DFT results

Crystal  Space group  System  Theory  Remark  Result
CrB-type vanadium monoboride  -  -  optB88-vdW  -  lowest zone-center optical phonon frequency (negative if imaginary) 263.9 cm⁻¹
α-tin selenide  Pnma, No. 62  O replacing Se, in the growth that favours it most  r2SCAN+rVV10 with HSE06 band edges  -  E_form (EF at midgap) 0.80 eV
monoclinic ordered Sc3AsTe1.5S0.5  C2/m, No. 12  -  r2SCAN  -  3d-projected local density of states at the Fermi level per eV per scandium atom 0.77; 4s-projected local density of states at the Fermi level per eV per arsenic atom 0.005; 4p-projected local density of states at the Fermi level per eV per arsenic atom 0.043; 5s-projected local density of states at the Fermi level per eV per tellurium atom 0.004; 5p-projected local density of states at the Fermi level per eV per tellurium atom 0.070; 3p-projected local density of states at the Fermi level per eV per sulfur atom 0.032
CuAg  P-6m2  -  optB88-vdW  -  calculated electronic band gap 0.00 eV
La16Ga15SbO48  R-3  -  HSE06  -  volume 12.0 A^3/atom
Mg3Hg2Se5  I-4m2  -  r2SCAN+rVV10  -  formation energy per atom -0.95 eV/atom
Cu3Sn2Sb  P4/mmm  -  r2SCAN  doubtful  RI at 589 nm 1.618
orthorhombic Si2CN4  Aea2, No. 41  interstitial Fe  HSE06  -  ZPL energy for hole capture by the 0 charge state 3.39 eV; relaxation energy for hole capture in charge state 0 1.38 eV; average phonon energy ⟨ħω⟩ for hole trapping at a defect of charge 0 80 meV; Huang–Rhys factor (lower bound) for hole capture in the 0 charge state 17.3; classical activation energy for non-radiative capture of a hole by the defect with charge 0 0.73 eV; luminescence band maximum for radiative capture of a hole by the defect with charge 0 2.01 eV
trigonal HfNiCl6  P-31c, No. 163  -  HSE06  -  calculated minimum vertical gap between the valence and conduction bands 4.56 eV; calculated band gap with SOC 4.55 eV
orthorhombic GaSc3S2  Immm, No. 71  -  r2SCAN  -  3d-projected local density of states at the Fermi level per eV per scandium atom 0.29; 4s-projected local density of states at the Fermi level per eV per gallium atom 0.002; 4p-projected local density of states at the Fermi level per eV per gallium atom 0.18; 3p-projected local density of states at the Fermi level per eV per sulfur atom 0.029
K5CuPoO2  P4/mmm  -  r2SCAN+rVV10  -  mean atoms-in-molecules (AIM) charge on K 0.77 e; mean atoms-in-molecules (AIM) charge on Cu 0.26 e; mean atoms-in-molecules (AIM) charge on Po -1.47 e; mean atoms-in-molecules (AIM) charge on O -1.33 e
α-Al2O3  R-3c  C on Al's site next to Ge on Al's site  r2SCAN  C_Al–Ge_Al(-6) has rearranged away from the named sites; some electrons of C_Al–Ge_Al(-6) may be the host's own; C_Al–Ge_Al(-6) may not be converged  metastable (5−/6−) transition level above the valence band 6.52 eV
trigonal Al2Y6SiS14  P3, No. 143  -  HSE06  -  calculated electronic band gap 3.43 eV
rhombohedral Ca3GeN3  R-3, No. 148  -  r2SCAN  -  mean atoms-in-molecules (AIM) charge on Ca 1.45 e; mean atoms-in-molecules (AIM) charge on Ge 1.28 e; mean atoms-in-molecules (AIM) charge on N -1.88 e
tetragonal Al4ScY3  P4/mmm, No. 123  (101) surface, terminated by Y over Y and, on the other side, terminated by Al over Al  r2SCAN  -  avg. surface energy γs 1.48 J/m2; directionally averaged mean tensile surface stress f 0.9 N/m
orthorhombic AlCrW  Pnma, No. 62  -  r2SCAN  -  magnetic moment 0.00 Bohr magnetons per atom